Calculated properties

According to PBEsol, rhombohedral CoNi$_3$O$_6$ [R3] has a total spin moment of 2.72 μB per formula unit.
According to r²SCAN, orthorhombic CsPdH [Cmcm] has a total spin moment of 0.00 μB per formula unit.
According to r²SCAN, orthorhombic Ti$_3$SnO$_8$ [Immm] has a total spin moment of 0.00 μB per formula unit.
According to r²SCAN, tetragonal UNTe [P4/nmm] has a total spin moment of 2.00 μB per formula unit.
According to r²SCAN, tetragonal HfTiAu$_2$ [P4mm] (remark: the magnetic order is undecided) has a total spin moment of 0.00 μB per formula unit.
At the BLYP level, NiV2O6 [P-1] shows a total spin moment of 2.00 μB per formula unit.
According to r²SCAN, trigonal Sc$_2$GaN$_3$ [P$\bar{3}$m1] has a total spin moment of 0.00 μB per formula unit.
According to r2SCAN+rVV10, tetragonal TiMoPt$_4$Ag$_2$ [P$\bar{4}$m2] (remark: another spin order may be lower) has a total spin moment of 4.00 μB per formula unit.
According to HSE06, beta-Fe2O(PO4) [I41/amd] has a total spin moment of 0.00 μB per formula unit.
At the r²SCAN level, monoclinic AgZnInS$_3$ [Cm] shows a total spin moment of 0.00 μB per formula unit.
At the PBEsol level, tetragonal Sc$_2$RuIn [P4/mmm] shows a total spin moment of 0.00 μB per formula unit.
At the r2SCAN+rVV10 level, NiCrTe4 [P2/m] shows a total spin moment of 0.00 μB per formula unit.
At the LDA+U level, tetragonal GdSnAl$_3$ [I4mm] (remark: another spin order may be lower) shows a total spin moment of 7.29 μB per formula unit.
At the r²SCAN level, rhombohedral Ce$_2$YNi$_2$Si$_2$ [R$\bar{3}$m] shows a total spin moment of 1.08 μB per formula unit.
According to r2SCAN+rVV10, AgC6F5 [Cmcm] has a total spin moment of 0.00 μB per formula unit.
According to r2SCAN+rVV10, monoclinic KAuO$_2$ (potassium aurate) [C2/m] has a total spin moment of 0.00 μB per formula unit.
At the r²SCAN level, rhombohedral Rb$_2$UTiO$_6$ [R3m] shows a total spin moment of 0.00 μB per formula unit.
At the r2SCAN+rVV10 level, triclinic CuOs$_2$F$_{12}$ [P$\bar{1}$] shows a total spin moment of 0.00 μB per formula unit.
According to r2SCAN+rVV10, tetragonal Pd$_5$As$_3$ [P4/ncc] has a total spin moment of 0.00 μB per formula unit.
According to r2SCAN+rVV10, MnBr2Cl [Ama2] (remark: another spin order may be lower) has a total spin moment of 4.0 μB per formula unit.
At the r2SCAN+D4 level, orthorhombic AgBiTe$_2$ (silver bismuth telluride) [Fdd2] shows a total spin moment of 0.00 μB per formula unit.
According to r2SCAN+rVV10, Ti3GaO [Cmcm] has a total spin moment of 0.00 μB per formula unit.
According to r²SCAN, monoclinic MnGa$_2$Se$_2$S$_2$ [C2] has a total spin moment of 0.00 μB per formula unit.
At the PBEsol level, FeCo2B [Pnma] shows a total spin moment of 4.45 μB per formula unit.